compound	space group	system	theory	remark	result
Hf0.75V0.25O2	P2_1/c	random alloy	r²SCAN	-	average sphere-integrated spin moment magnitude per V atom 0.77 μ_B
Fe0.25In1.75O3	R-3c	random alloy	r2SCAN+U	-	average sphere-integrated spin moment magnitude per Fe atom 3.98 μ_B
BaNi0.25Co0.75O3	P6_3/mmc	random alloy	r2SCAN+U	-	average sphere-integrated spin moment magnitude per Co atom 0.92 μ_B
Mo0.75Cr0.25P4	C2/c	random alloy	r²SCAN	-	average sphere-integrated spin moment magnitude per Cr atom 0.95 μ_B; average sphere-integrated spin moment magnitude per Mo atom 0.07 μ_B
Zr0.952Mo0.048S2	P-3m1	random alloy	r2SCAN+rVV10	-	average sphere-integrated spin moment magnitude per Mo atom 1.26 μ_B
Zn0.375Cu0.625WO4	P2/c	random alloy	r²SCAN	The cell didn't keep the structure that is given, since it was strained by 5%, so its values are those of a distorted form	average sphere-integrated spin moment magnitude per Cu atom 0.69 μ_B